Simulation summary

Formula & Space group & Theory & Result & experiment \\
\hline
Bi3SbS6 & Cmc21 & r2SCAN+rVV10 and r2SCAN & average electronic dielectric constant 11.84 & - \\
2H-WS$_{2}$ & - & DFT-r2SCAN & average electronic dielectric constant 10.70; average static dielectric constant 10.7; average polar phonon energy 47 meV; mean phonon energy 35 meV & WS2 (3R, R3m): electronic permittivity 19 (in the basal plane, 298 K, derived from reflectance at 0.83 um) \\